{"compound": "tetragonal ZnBe3Se4", "space_group": "I-42m, no. 121", "method": "r²SCAN+rVV10", "volume of the conventional unit cell [Å³]": 292.8, "number of atoms in the cell": 16}
{"compound": "tetragonal MgHgS2", "space_group": "I41/amd, no. 141", "method": "LDA", "volume of the conventional unit cell [Å³]": 301.2, "number of formula units Z": 4}
{"compound": "tetragonal RhPt5", "space_group": "P4/mmm, no. 123", "method": "vdW-DF3-opt2", "volume of the conventional unit cell [Å³]": 90.43, "number of formula units Z": 1, "volume per atom [Å³]": 15.07}
{"compound": "tetragonal RaPdH2", "space_group": "P4/mbm, no. 127", "method": "r²SCAN+rVV10", "volume of the conventional unit cell [Å³]": 138.0, "number of atoms in the cell": 8}
{"compound": "tetragonal Ti5Mo3", "space_group": "P4/mmm, no. 123", "method": "PBEsol", "remark": "doubtful: it relaxed to a cell whose proportions differ from the given one's by over 8%", "volume of the conventional unit cell (Z = 1) [Å³]": 126.1}
{"compound": "orthorhombic TiWMoSi6", "space_group": "Fmm2, no. 42", "method": "HSE06", "volume of the conventional unit cell [Å³]": 485.6, "number of atoms in the cell": 36}
{"compound": "orthorhombic CoCuInSb", "space_group": "Pmn21, no. 31", "method": "PET-OMat-S (machine-learned potential)", "volume of the conventional unit cell [Å³]": 137.0, "number of formula units Z": 2}
{"compound": "NdRh2Ge2", "space_group": "I4/mmm", "method": "PBEsol", "volume of the conventional unit cell [Å³]": 177.2, "number of atoms in the cell": 10}
{"compound": "trigonal Pa2NpO6", "space_group": "P-3m1, no. 164", "method": "r2SCAN", "volume of the conventional unit cell (9 atoms) [Å³]": 123.4}
{"compound": "trigonal CsBiVI6", "space_group": "P312, no. 149", "method": "r²SCAN+U+rVV10", "volume of the conventional unit cell (Z = 1) [Å³]": 429.6, "volume per atom [Å³]": 47.73}
{"compound": "orthorhombic TiTaN", "space_group": "Pmn21, no. 31", "method": "PBEsol", "volume of the conventional unit cell [Å³]": 74.94, "number of formula units Z": 2, "volume per atom [Å³]": 12.49}
{"compound": "half-Heusler TaFeSb", "method": "WC", "volume of the conventional unit cell [Å³]": 204.2, "number of formula units Z": 4}
{"compound": "cubic BaAu", "space_group": "Pm-3m, no. 221", "method": "PBE", "volume of the conventional unit cell [Å³]": 64.92, "number of atoms in the cell": 2}
{"compound": "hexagonal LiTaTe2", "space_group": "P63/mmc, no. 194", "method": "PBEsol", "volume of the conventional unit cell [Å³]": 175.6, "number of atoms in the cell": 8}
{"compound": "Hf2TaCN2", "space_group": "Pm", "method": "PBEsol", "volume of the conventional unit cell (12 atoms) [Å³]": 135.0}
{"compound": "tetragonal VGaAl2", "space_group": "P4/nmm, no. 129", "method": "r2SCAN", "volume of the conventional unit cell (Z = 2) [Å³]": 114.6, "volume per atom [Å³]": 14.33}
{"compound": "hexagonal Co6ZnGaSn4", "space_group": "P6/mmm, no. 191", "method": "PBEsol", "volume of the conventional unit cell [Å³]": 188.8, "number of formula units Z": 1}
{"compound": "tetragonal Nb2RuNi", "space_group": "P4/mmm, no. 123", "method": "HISS", "volume of the conventional unit cell [Å³]": 58.50, "number of atoms in the cell": 4}
{"compound": "B3 zinc oxide", "method": "PBEsol", "volume of the conventional unit cell (8 atoms) [Å³]": 94.74}
{"compound": "Pt2Si", "space_group": "I4/mmm", "method": "AM05", "volume of the conventional unit cell (6 atoms) [Å³]": 91.26, "volume per atom [Å³]": 15.21}
{"compound": "monoclinic Nb4AsP3", "space_group": "C2, no. 5", "method": "PET-OMat-S (machine-learned potential)", "volume of the conventional unit cell [Å³]": 265.6, "number of formula units Z": 2}
{"compound": "Cu4AuPO4", "space_group": "P-1", "method": "r²SCAN+rVV10", "volume of the conventional unit cell (80 atoms) [Å³]": 963.2, "volume per atom [Å³]": 12.04}
{"compound": "tetragonal IrAl2", "space_group": "I4/mmm, no. 139", "method": "r2SCAN", "volume of the conventional unit cell [Å³]": 84.87, "number of atoms in the cell": 6}
{"compound": "tetragonal Y5Sb4As", "space_group": "I4/mmm, no. 139", "method": "r²SCAN+rVV10", "volume of the conventional unit cell [Å³]": 571.2, "number of formula units Z": 2, "volume per atom [Å³]": 28.56}
{"compound": "Pt", "space_group": "P63/mmc", "method": "r2SCAN", "volume of the conventional unit cell [Å³]": 61.35, "number of atoms in the cell": 4}
{"compound": "tetragonal AuMgCu2", "space_group": "P4/mmm, no. 123", "method": "vdW-DF-cx", "volume of the conventional unit cell (Z = 1) [Å³]": 57.33, "volume per atom [Å³]": 14.33}
{"compound": "rhombohedral ordered ScSe0.5S0.5", "space_group": "R3m, no. 160", "method": "r2SCAN", "volume of the conventional unit cell (hexagonal axes) [Å³]": 228.5, "number of atoms in the cell": 12}
{"compound": "monoclinic HfGeSiS6", "space_group": "P2, no. 3", "method": "SevenNet-l3i5 (machine-learned potential)", "volume of the conventional unit cell (Z = 1) [Å³]": 300.8, "volume per atom [Å³]": 33.42}
{"compound": "orthorhombic In5Sb", "space_group": "Cmmm, no. 65", "method": "r²SCAN+rVV10", "volume of the conventional unit cell (Z = 2) [Å³]": 325.7}
{"compound": "tetragonal Ni2ScGe2", "space_group": "I4/mmm, no. 139", "method": "r2SCAN", "volume of the conventional unit cell [Å³]": 148.5, "number of atoms in the cell": 10, "volume per atom [Å³]": 14.85}
{"compound": "rhombohedral InGa3P3Sb", "space_group": "R3m, no. 160", "method": "PET-OMAD-S (machine-learned potential)", "volume of the conventional unit cell (hexagonal axes) [Å³]": 561.5, "number of formula units Z": 3}
{"compound": "V6FeGe", "space_group": "Pm-3", "method": "r2SCAN", "volume of the conventional unit cell (8 atoms) [Å³]": 103.4}